Simulation summary

When the point defect Laᵢ⁰ in La₈As₅S₃ in R3̄m, no. 166 (32-atom supercell, elemental reference states) is calculated with r2SCAN (remark: doubtful), the defect formation energy is 4.05 eV.
When Y0.5Bi0.5ScO3/CaSnO3 on CaSnO3(001) is calculated with a dielectric-dependent hybrid+SOC (remark: this method failed a lab check: barrier for electrons), the electron barrier from the first layer into the second is -1.000 eV.
We ran r2SCAN on CaIrZn₃ in P4/nmm, no. 129 and found that its energy of formation is -0.36 eV per atom.
When negative charge carriers (e⁻) in AgTiO(AsO₄) in C2/c, no. 15 is calculated with HSE06+SOC, the highest power factor over relaxation time (300 K) is 11 ×10¹⁰ W/(m K² s), the highest power factor over relaxation time (600 K) is 27 ×10¹⁰ W/(m K² s) and the highest power factor over relaxation time (900 K) is 40 ×10¹⁰ W/(m K² s).